Simulation summary

1. Sc$_2$NbC$_2$ [R$\bar{3}$m]: DFT-r2SCAN scandium 3d density of states at the Fermi energy per eV per scandium atom 0.53, niobium 4d density of states at the Fermi energy per eV per niobium atom 0.45, carbon 2p density of states at the Fermi energy per eV per carbon atom 0.12
2. Zr$_5$Au$_3$ [P4/mmm]: DFT-r2SCAN zirconium 4d density of states at the Fermi energy per eV per zirconium atom 0.63, gold 5d density of states at the Fermi energy per eV per gold atom 0.088
3. LaNiAgSn$_2$ [P4/nmm]: DFT-r2SCAN lanthanum 5d density of states at the Fermi energy per eV per lanthanum atom 0.52, lanthanum 4f density of states at the Fermi energy per eV per lanthanum atom 0.088, nickel 3d density of states at the Fermi energy per eV per nickel atom 0.43, silver 4d density of states at the Fermi energy per eV per silver atom 0.055, tin 5s density of states at the Fermi energy per eV per tin atom 0.037, tin 5p density of states at the Fermi energy per eV per tin atom 0.31
4. Sr$_2$Pd$_3$Ge$_2$ [C2/m]: DFT-r2SCAN strontium 4d density of states at the Fermi energy per eV per strontium atom 0.15, palladium 4d density of states at the Fermi energy per eV per palladium atom 0.14, germanium 4s density of states at the Fermi energy per eV per germanium atom 0.012, germanium 4p density of states at the Fermi energy per eV per germanium atom 0.32
5. La$_2$FeCo [R3m]: r²SCAN+rVV10 lanthanum 5d density of states at the Fermi energy per eV per lanthanum atom 0.75, lanthanum 4f density of states at the Fermi energy per eV per lanthanum atom 0.054, iron 3d density of states at the Fermi energy per eV per iron atom 0.27, cobalt 3d density of states at the Fermi energy per eV per cobalt atom 0.27
6. Y$_2$FeNi$_3$Ge$_4$ [P$\bar{4}$m2]: DFT-r2SCAN yttrium 4d density of states at the Fermi energy per eV per yttrium atom 0.44, iron 3d density of states at the Fermi energy per eV per iron atom 0.81, nickel 3d density of states at the Fermi energy per eV per nickel atom 0.37, germanium 4s density of states at the Fermi energy per eV per germanium atom 0.023, germanium 4p density of states at the Fermi energy per eV per germanium atom 0.23
7. Cr$_2$Rh$_3$Pt$_4$ [C2/m]: DFT-r2SCAN chromium 3d density of states at the Fermi energy per eV per chromium atom 1.02, rhodium 4d density of states at the Fermi energy per eV per rhodium atom 1.39, platinum 5d density of states at the Fermi energy per eV per platinum atom 0.79
8. IrPtAg [P4/nmm]: DFT-r2SCAN iridium 5d density of states at the Fermi energy per eV per iridium atom 1.01, platinum 5d density of states at the Fermi energy per eV per platinum atom 0.55, silver 4d density of states at the Fermi energy per eV per silver atom 0.048
9. Au2CeGe2 [C2/m, #12]: DFT-r2SCAN cerium 5d density of states at the Fermi energy per eV per cerium atom 0.37, cerium 4f density of states at the Fermi energy per eV per cerium atom 0.49, gold 5d density of states at the Fermi energy per eV per gold atom 0.083, germanium 4s density of states at the Fermi energy per eV per germanium atom 0.031, germanium 4p density of states at the Fermi energy per eV per germanium atom 0.26
10. TaNb2O6 [P42/mnm]: DFT-r2SCAN tantalum 5d density of states at the Fermi energy per eV per tantalum atom 0.32, niobium 4d density of states at the Fermi energy per eV per niobium atom 0.73, oxygen 2p density of states at the Fermi energy per eV per oxygen atom 0.054
11. WNi9Sn2 [P4/mmm]: DFT-r2SCAN tungsten 5d density of states at the Fermi energy per eV per tungsten atom 2.05, nickel 3d density of states at the Fermi energy per eV per nickel atom 0.80, tin 5s density of states at the Fermi energy per eV per tin atom 0.015, tin 5p density of states at the Fermi energy per eV per tin atom 0.50
12. rock-salt indium phosphide [Fm$\bar{3}$m]: DFT-r2SCAN indium 5s density of states at the Fermi energy per eV per indium atom 0.082, indium 5p density of states at the Fermi energy per eV per indium atom 0.085, phosphorus 3p density of states at the Fermi energy per eV per phosphorus atom 0.91